r²SCAN+U shifted to the HSE06 gap run on monoclinic KTaVO5 (C2/c) finished: theoretical onset energy in excess of the band gap E_g = 0.12 eV, direct optical absorption onset E_onset at 10 μm⁻¹ = 2.56 eV, direct contribution to the absorption coefficient at 589 nm = 0.00 per μm, ideal PCE at 0.5 μm absorber thickness (direct transitions only) = 13.4 %
rev-vdW-DF2 run on hexagonal BaPdAs(11-20) (P-6m2), 6.5 Å slab finished: surface energy = 0.92 J/m2
r2SCAN meta-GGA run on Cd3O2S (Cc) finished: maximum e_33 over all directions = 0.82 C/m2, effective d_33 along the optimum direction = 16.5 pC/N, maximum shear piezoelectric coefficient d = 28.4 pC/N, absolute value of the hydrostatic piezoelectric modulus d_h = 0.7 pC/N, longitudinal piezoelectric g constant maximised over direction = 133 mV m/N, max. thickness-mode k² = 5.2 %
PBEsol+U, on the structure from r²SCAN+U run on trigonal MnNbCl6 (P-31c) finished: electronic dielectric constant = 3.51
DFT (PBEsol) run on monoclinic Tl2InH3F6 (C2/m) finished: theoretical band-gap energy = 2.68 eV
r²SCAN shifted to the HSE06 gap run on trigonal AcGaRuO6 (P-31c) finished: n(E ⊥ c) at 589 nm = 2.56, refractive index along the c axis at 589 nm = 2.47
r2SCAN meta-GGA run on LaTiB4 (P6/mmm) finished: absorptive part of the interband relative permittivity at 3 eV = 13, absorptive part of the interband relative permittivity at 5 eV = 9.3
r2SCAN meta-GGA run on tetragonal Ag2FeCuP2O8 (P-4), +3% strain applied along the [001] axis finished: cell volume per atom = 13.5 A^3/atom